Calculations on Ca<sub>7</sub>Ge<sub>2</sub>S<sub>6</sub> [R-3m, no. 166] with r2SCAN+rVV10, harmonic yield a first phonon band gap edge ratio from r2SCAN (upper/lower, 1 when there is no gap) of 1, a zero-point energy (r2SCAN) of 36.6 meV per atom and a lattice vibrational entropy (r2SCAN, T = 298 K) of 429 J/(mol K). Calculations on InGa [P2<sub>1</sub>/m, no. 11] with r2SCAN yield an atomisation energy per atom of 2.57 eV per atom, a N(E<sub>F</sub>) of 0.35 per eV per atom, an unrenormalized Sommerfeld coefficient γ<sub>0</sub> of 1.66 mJ/(mol K²) and a calculated density of 6.82 g/cm3. With r2SCAN+rVV10, we obtain for SrSbAs [P2<sub>1</sub>/m, no. 11] an energy above the convex hull of 18 meV per atom, an atomisation energy per atom of 3.47 eV per atom, a N(E<sub>F</sub>) of 0.02 per eV per atom, an unrenormalized Sommerfeld coefficient γ<sub>0</sub> of 0.15 mJ/(mol K²), a calculated density of 5.17 g/cm3 and a SOC-corrected formation energy of -0.867 eV per atom. Calculations on PbTeO3 [P41] with r2SCAN yield a phonon contribution to the entropy (T = 50 K) of 24.0 J/(mol K), a phonon contribution to the entropy (T = 100 K) of 58.5 J/(mol K), a phonon contribution to the entropy (T = 200 K) of 111.5 J/(mol K), a phonon contribution to the entropy (T = 298 K) of 150.0 J/(mol K), a phonon contribution to the entropy (T = 600 K) of 228.0 J/(mol K) and a phonon contribution to the entropy (T = 1000 K) of 289.5 J/(mol K). Calculations on Bi<sub>3</sub>NF<sub>6</sub> [Pbcm, no. 57] with r2SCAN yield a phonon contribution to the entropy (T = 50 K) of 42 J/(mol K), a phonon contribution to the entropy (T = 100 K) of 113 J/(mol K), a phonon contribution to the entropy (T = 200 K) of 231 J/(mol K), a phonon contribution to the entropy (T = 298 K) of 316 J/(mol K), a phonon contribution to the entropy (T = 600 K) of 479 J/(mol K) and a phonon contribution to the entropy (T = 1000 K) of 604 J/(mol K). Calculations on Tl3Cu2ZnF9 [P-3m1] with r2SCAN yield an energy above the convex hull of 34 meV per atom, an atomisation energy per atom of 3.58 eV per atom, a N(E<sub>F</sub>) of 0.11 per eV per atom, an unrenormalized Sommerfeld coefficient γ<sub>0</sub> of 3.8 mJ/(mol K²), a calculated density of 7.84 g/cm3 and a SOC-corrected formation energy of -1.982 eV per atom. With r2SCAN, we obtain for BaIrInSn [R3m, no. 160] an energy above the convex hull of 90 meV per atom, an atomisation energy per atom of 4.17 eV per atom, a N(E<sub>F</sub>) of 0.57 per eV per atom, an unrenormalized Sommerfeld coefficient γ<sub>0</sub> of 5.36 mJ/(mol K²), a calculated density of 8.24 g/cm3 and a SOC-corrected formation energy of -0.462 eV per atom. With r2SCAN, we obtain for the PtIn<sub>2</sub> intermetallic a volume change relative to the constituent elements of -3.24 %, a formation enthalpy ΔH<sub>f</sub> of -176.1 kJ/mol, an energy relative to the lowest-energy decomposition products of -14.4 kJ/mol, an E of 85.1 GPa, a bulk elastic modulus of 108 GPa and a G of 31 GPa.